According to r2SCAN+U, InSnMoO6 (P4_2nm, No. 102) has a volume of 12 Å³ per atom.
According to r2SCAN+D3(BJ), VTiSe3Te (Pm, No. 6) has a volume of 22 Å³ per atom.
At the SCAN+rVV10 level, TiW2Re4 (I4mm, No. 107) shows a volume of 15 Å³ per atom.
At the r2SCAN level, KInSiTe4 (I222) shows a volume of 38 Å³ per atom.
At the MACE-MPA-0 (machine-learned potential) level, CoIr2Si2 (P-3m1, No. 164) shows a volume of 14 Å³ per atom.
According to MACE-MPA-0 (machine-learned potential), NaO2I (C2/c) has a volume of 18 Å³ per atom.
According to r2SCAN+rVV10, CsLaTe2 (P6_3/mmc, No. 194) has a volume of 43 Å³ per atom.
At the r2SCAN+rVV10 level, Ag2BeSiTe4 (I-4) shows a volume of 28 Å³ per atom.